vdW-DF2 gives Li4TaCo3O8 [R-3m] a cell volume V (hexagonal axes, 48 atoms) of 480.6 Å³.
r²SCAN predicts that Mg3Cd2ZnSe6 [P3m1] has a cell volume (Z = 1) of 318.2 Å³ and a volume per atom of 26.52 Å³.
r²SCAN+rVV10 gives Y3IrO6 [R-3] a conventional cell volume (hexagonal axes) of 793.8 Å³, a number of atoms in the cell of 60 and a volume per atom of 13.23 Å³.
r²SCAN predicts that Ag2Zn3O4 [Cc] has a unit cell volume of 1888 Å³ and a number of atoms in the cell of 144.
LDA predicts that MgSiO3 post-perovskite has a volume of the unit cell of 159.4 Å³ and a number of atoms in the cell of 20.
r²SCAN+rVV10 predicts that BiSbSTe2 [R3m] has a cell volume (hexagonal axes, Z = 3) of 463.7 Å³.
r²SCAN+D3(BJ)-ATM predicts that NbSn2Se2S4 [C2/m] has a volume of the conventional unit cell (Z = 2) of 426.0 Å³.
OFR2 predicts that TlAlS2 [I-4m2] has a volume of the unit cell (Z = 2) of 180.4 Å³.
r²SCAN+D4 predicts that rock salt RbI [Fm-3m] has a unit-cell volume of 399.2 Å³ and a number of atoms in the cell of 8.
r²SCAN predicts that Ag3Sn4 [C2/m] has a volume of the unit cell (Z = 2) of 328.2 Å³.
SevenNet-0 (machine-learned potential) gives Ta2O5 [Cmmm] a cell volume V of 198.0 Å³, a number of formula units Z of 2 and a volume per atom of 14.15 Å³.
PET-OMAD-S (machine-learned potential) gives In3Bi3Se8 [R-3m] a cell volume V (hexagonal axes) of 1255 Å³ and a number of atoms in the cell of 42.
PET-MAD-S 1.6 (machine-learned potential) predicts that As2S5 [Fdd2] has a volume of the conventional unit cell (Z = 8) of 1703 Å³ and a volume per atom of 30.41 Å³.
r²SCAN gives La6FeCoIn2 [I4mm] a unit-cell volume of 589.8 Å³ and a number of atoms in the cell of 20.
rev-vdW-DF2 predicts that V5Ge3 [I4/mcm] has a unit-cell volume (32 atoms) of 436.5 Å³ and a volume per atom of 13.64 Å³.
PET-MAD-S 1.6+D3(BJ) (machine-learned potential) predicts that Na3Sc2AlSb3H3 [R3] has a volume of the conventional unit cell (hexagonal axes, 36 atoms) of 779.9 Å³.
PET-OMat-S (machine-learned potential) gives ordered Sn1.5Ge0.5C [P3m1] a unit cell volume (12 atoms) of 246.0 Å³.
PBEsol predicts that MoNi [P4/mmm] has a cell volume V (2 atoms) of 25.46 Å³ and a volume per atom of 12.73 Å³.
r²SCAN+D3(BJ) gives InSbTe3 [Cmc21] a volume of the conventional unit cell of 651.2 Å³ and a number of atoms in the cell of 20.
PET-OMat-S (machine-learned potential) gives VIn3O6 [R3] a volume of the conventional unit cell (hexagonal axes) of 378.3 Å³ and a number of atoms in the cell of 30.
r²SCAN+rVV10 gives K4U3PuS8 [R-3m] a cell volume (hexagonal axes) of 1276 Å³ and a number of atoms in the cell of 48.
r²SCAN+SOC gives ZrGe2 [P21/m] a unit cell volume (6 atoms) of 109.5 Å³.
HSE06 gives CsRbH2Br2Cl2 [C2] a cell volume of 516.4 Å³ and a number of formula units Z of 2.
r²SCAN gives HfTi3Zn2 [P4/mmm] a unit-cell volume of 101.6 Å³, a number of formula units Z of 1 and a volume per atom of 16.93 Å³.